First-principles data

With MACE-MPA-0 (machine-learned potential), we obtain for Ti6Ge2Si (P-62m) a unit cell volume of 143.7 Å³, a number of formula units Z of 1 and a volume per atom of 15.96 Å³. With r2SCAN+rVV10, we obtain for Sn3PtS8 (C2/m) a cell volume of 528.9 Å³ and a number of formula units Z of 2. With B3LYP+SOC, we obtain for BeGaAlSe4 (I-4) a cell volume V of 329.9 Å³ and a number of atoms in the cell of 14. With SCAN, we obtain for Y2AsP (P4/mmm) a conventional cell volume of 94.90 Å³, a number of formula units Z of 1 and a volume per atom of 23.72 Å³. Calculations on LaFe3IrSb12 (R-3) with r2SCAN meta-GGA yield a volume of the unit cell (hexagonal axes, Z = 3) of 1162 Å³. Calculations on GdZn5 (P6/mmm) with DFT (PBEsol) yield a volume of the conventional unit cell of 98.87 Å³ and a number of atoms in the cell of 6. With DFT (PBE), we obtain for CrNbO4 (Cmmm) a volume of the conventional unit cell (Z = 2) of 132.0 Å³ and a volume per atom of 11.00 Å³. Calculations on Sr2Al2Si2P5N (P1) with r2SCAN meta-GGA yield a volume of the unit cell of 249.5 Å³, a number of atoms in the cell of 12 and a volume per atom of 20.79 Å³. With HSE06 hybrid DFT, we obtain for TmNi2B2C (I4/mmm) a cell volume V (12 atoms) of 125.2 Å³. With r2SCAN+rVV10, we obtain for PaOs3B (Pm-3m) a volume of the conventional unit cell (5 atoms) of 73.90 Å³ and a volume per atom of 14.78 Å³. With DFT-LDA, we obtain for Ti3O5 (Cmcm) a volume of the conventional unit cell of 351.5 Å³, a number of atoms in the cell of 32 and a volume per atom of 10.99 Å³. Calculations on HfTi2MoSi4 (Pmm2) with DFT (PBEsol) yield a conventional cell volume (8 atoms) of 120.9 Å³.